Calculated properties

orthorhombic AsMnNaO4 (space group Pnma) / r2SCAN+U / largest magnetic moment from the spin density integrated over an atomic sphere 4.22 μ_B / energy of the most stable non-altermagnetic spin configuration with respect to the most stable altermagnetic one -2.3 meV per magnetic atom
monoclinic rubidium cerium thorium sulfide Rb3Ce2ThS6 (space group C2/m) / r2SCAN+rVV10 / 5f-projected electron count per Th site in the occupied bands 0.6 / normalized first moment of the occupied Th 5f projected density of states about EF -3.70 eV / 3p-projected electron count per S site in the occupied bands 4.8 / normalized first moment of the occupied S 3p projected density of states about EF -4.18 eV
PdC10N2H8Cl4 (space group P-1) / r2SCAN+rVV10 / E_form -0.1 eV per atom
orthorhombic Fe-Co compound FeCo3 (space group Immm) / DFT (r2SCAN) / saturation magnetization 2.24 T / spin polarization at the Fermi level -62 %
tetragonal potassium barium tantalum oxide K2BaTa2O7 (space group I4/mmm) / DFT (r2SCAN) / elastic modulus c11 297 GPa / elastic modulus c12 59.8 GPa / elastic modulus c13 49.5 GPa / elastic modulus c33 141 GPa / elastic modulus c44 31.9 GPa / elastic modulus c66 86.4 GPa
orthorhombic rubidium erbium copper selenide RbEr2Cu3Se5 (space group Cmcm) / r2SCAN+rVV10 / elastic shear modulus 33 GPa / modulus of elasticity in tension 84 GPa
tetragonal Zr-Au-Sn compound ZrAuSn2 (space group P4/nmm) / DFT (r2SCAN) / colour parameter L* 82 / colour parameter a* -1 / CIE 1976 b* coordinate 3 / CIELAB chroma C* 3
tetragonal K2MgO4 (space group I-42d) / DFT (r2SCAN) / net magnetization 0.0 μ_B/atom
Ge/GaAs0.8125P0.1875 on GaP0.5625Sb0.4375(110) / HSE06 + SOC / valence band offset ΔEv (positive if lower in GaAs0.8125P0.1875) 0.635 eV / calculated energy gap of Ge 0.452 eV / calculated energy gap of GaAs0.8125P0.1875 1.153 eV
triclinic SSe (space group P1), under biaxial strain of +1.5% in the (010) plane / rVV10 (remark: doubtful: it relaxed to a cell whose proportions differ from the given one's by over 8%; without LO-TO splitting) / top zone-centre optical mode 385 cm^-1
CaF2-type NiSi2, under biaxial strain of +3.6% in the (111) plane / MACE-MPA-0 (machine-learned potential) / lowest ω_opt(Γ) (< 0 if imaginary) 227.4 cm^-1
tetragonal lead copper oxide PbCu2O4 (space group I4_1/a) / hybrid DFT (HSE06) / calculated energy gap 0.5 eV
tetragonal V-Cu-Ga compound VCuGa2 (space group P4/mmm) / DFT (r2SCAN) / near-Fermi-level density of states (DOS, window half-width ≈ 0.2 eV) 0.300 states/eV per atom / Fermi-surface average of vF 4.748 10⁵ m/s / direction-averaged Drude plasma frequency 4.132 eV / Drude plasma frequency for light polarized in the basal plane 4.078 eV / bare c-axis plasma frequency ωp,c 4.239 eV / bulk resistivity × MFP, directional mean 17.71 10⁻¹⁶ Ω m²
monoclinic ordered PdSn0.0625Si0.9375 (space group Cm) / DFT (r2SCAN) / density ρ 7.72 g/cm3 / energy above the convex hull of competing phases 18 meV per atom / cohesive energy Ec 4.83 eV per atom / Fermi-level density of states 0.26 per eV per atom
trigonal MoS2Se6W3 (space group P3m1), T = 300 K / r2SCAN+rVV10 / phonon thermal conductivity along the a axis 72 W/(m·K) / b-axis lattice thermal conductivity 72 W/(m·K) / LTC along the c-axis 1.4 W/(m·K)
cristobalite-type NOP (space group I2_12_12_1) / DFT (r2SCAN) / lowest ω_opt(Γ) (< 0 if imaginary) 229.3 cm^-1 / mean phonon thermal conductivity κph at a temperature of 300 K 58.19 W/(m·K) / lattice thermal conductivity (κxx + κyy + κzz)/3 at 300 K with one isotope per element 58.26 W/(m·K)
rhombohedral Ca-Rh-Pt compound Ca2Rh3Pt (space group R-3m), at 2.5 GPa / DFT (PBEsol) / volume 17 Å³/atom
ThMn12-type Fe12Zr (space group I4/mmm) / DFT (r2SCAN) / local magnetic moment on Zr -0.77 μ_B
trigonal Sc-Mg-Zn compound ScMg3Zn8 (space group P3m1) / DFT (r2SCAN) / wavelength of the dip in reflectivity 620 nm / R_min at the reflectivity dip 66 %
orthorhombic AsCu3S4, Bi(As) defect, substituted fraction x = 1/4 / SCAN+rVV10 (remark: doubtful: it includes the strain energy of another functional's geometry) / energy of substitution 0.7 eV
monoclinic GeS3Si (space group P2_1/c), holes / r2SCAN + SOC / (PF/τ)_max (300 K) 14 ×10¹⁰ W/(m K² s) / (PF/τ)_max (600 K) 26 ×10¹⁰ W/(m K² s) / (PF/τ)_max (900 K) 30 ×10¹⁰ W/(m K² s)
rhombohedral Ti-Cu-Al compound Ti2CuAl3 (space group R-3m) / vdW-DF-cx / calculated energy gap 0.0 eV
hexagonal tantalum vanadium germanide TaVGe (space group P-62m) / DFT (r2SCAN) / Fermi-level density of states 0.20 per eV per atom
monoclinic SbSc4Te4 (space group C2/m), -3% strain along [001], no Poisson relaxation / PET-MAD-S 1.6 (machine-learned potential) / lowest ω_opt(Γ) (< 0 if imaginary) 63.87 cm^-1